First-principles data

skutterudite As₃Co was studied in PBEsol, at 300 K with vibrations, on the crystal relaxed again in that, where its volume of the conventional unit cell equals 545.9 Å³ and its number of formula units Z equals 8.
Within DFT (PBEsol), I₄MgRb₂ in I4/mmm is found to have a unit-cell volume (14 atoms) of 594.8 Å³.
Cs₃CuS₄Zr in P2₁ was studied in DFT (r2SCAN), where its cell volume (Z = 2) equals 612.2 Å³.
Br₄N₂O₄U in P1̄ was studied in r2SCAN+D3(BJ), where its unit-cell volume (11 atoms) equals 250.0 Å³.
Within DFT (PBEsol), AlBe₂GaIr₄ in R3̄m is found to have a unit cell volume (hexagonal axes) of 294.0 Å³ and a number of formula units Z of 3.
Within PET-MAD-S 1.6 (machine-learned potential), Nb4Ru2CN in P-3m1 is found to have a unit cell volume (Z = 1) of 110.0 Å³ and a volume per atom of 13.75 Å³.
Within DFT (r2SCAN), Hf2ZrN in Cmmm is found to have a volume of the unit cell (Z = 2) of 141.2 Å³.
Au₃Zr in Pmmn was studied in r2SCAN+rVV10, where its unit cell volume equals 144.0 Å³ and its number of atoms in the cell equals 8.
Within rVV10, MoO₆Re in P2₁/m is found to have a volume of the conventional unit cell (Z = 2) of 201.4 Å³.
CsLiYCl5 in C2/c was studied in r2SCAN+rVV10, where its unit cell volume (Z = 4) equals 985.0 Å³.
Within DFT (r2SCAN), MgLaNi2P2 in P-3m1 is found to have a cell volume of 96.05 Å³, a number of atoms in the cell of 6 and a volume per atom of 16.01 Å³.
AsIn₂P in P3m1 was studied in DFT (PBEsol), where its unit-cell volume equals 107.0 Å³, its number of formula units Z equals 1 and its volume per atom equals 26.74 Å³.
GaO₃Si in I4₁/a was studied in DFT (r2SCAN), where its unit cell volume equals 2518 Å³, its number of formula units Z equals 32 and its volume per atom equals 15.74 Å³.
AgCsO₂ in Pmmm was studied in SCAN, where its unit cell volume (Z = 1) equals 78.11 Å³.
Within r2SCAN+D4, Ga₂O₃ in R3̄ is found to have a conventional cell volume (hexagonal axes, Z = 6) of 299.8 Å³.
Within HSEsol, tuite (Ca₃O₈P₂) is found to have a volume of the unit cell (hexagonal axes) of 433.7 Å³, a number of formula units Z of 3 and a volume per atom of 11.12 Å³.
Within MACE-MPA-0 (machine-learned potential), Ta2MoPt in P4/mmm is found to have a volume of the conventional unit cell of 67.17 Å³ and a number of atoms in the cell of 4.
BaSi₁₂Sr in Amm2 was studied in DFT-LDA, where its cell volume equals 530.5 Å³ and its number of atoms in the cell equals 28.
Co₂K₂O₉P₂ in P1̄ was studied in PBE+U, where its volume of the conventional unit cell equals 251.5 Å³ and its number of atoms in the cell equals 15.
Within PET-OMAD-S (machine-learned potential), Ga₅LaRu in P4/mmm is found to have a unit cell volume (Z = 1) of 131.8 Å³.
SiC in P63/mmc was studied in PBEsol+D3(BJ), where its volume of the conventional unit cell equals 32.91 Å³, its number of formula units Z equals 2 and its volume per atom equals 8.228 Å³.
AgHgS in Ima2 was studied in rev-vdW-DF2, where its conventional cell volume (Z = 8) equals 614.8 Å³.
Within hybrid DFT (HSE06), double perovskite GeLa₂MgO₆ is found to have a unit cell volume (hexagonal axes) of 350.4 Å³ and a number of formula units Z of 3.
Within hybrid DFT (HSE06), Al₈NbNi₂ in Immm is found to have a cell volume V of 325.5 Å³ and a number of formula units Z of 2.
Cu₂Se₃SnTeZn in P1 was studied in HSE06+D3, where its volume of the unit cell equals 188.6 Å³ and its number of formula units Z equals 1.
Se₄TaW in C2/m was studied in optB88-vdW, where its cell volume V equals 532.5 Å³ and its number of atoms in the cell equals 24.
Within r2SCAN+U, CrO₅Ti₂ in P1̄ is found to have a cell volume V of 168.8 Å³, a number of atoms in the cell of 16 and a volume per atom of 10.55 Å³.
Within MACE-MPA-0 (machine-learned potential), CuSSb in Pmn2₁ is found to have a unit cell volume (Z = 2) of 118.5 Å³.
Within DFT (r2SCAN), ScSi2NbO8 in I-4m2 is found to have a cell volume of 249.1 Å³ and a number of atoms in the cell of 24.
KNbS2 in P63/mmc was studied in r2SCAN+rVV10, where its volume of the unit cell (8 atoms) equals 159.4 Å³ and its volume per atom equals 19.92 Å³.
Li3TbY2S6 in C2/m was studied in DFT (r2SCAN), where its cell volume equals 491.8 Å³ and its number of atoms in the cell equals 24.
Co₄Mo₃NbSi₄ in Cm was studied in DFT (r2SCAN), where its cell volume equals 292.8 Å³ and its number of formula units Z equals 2.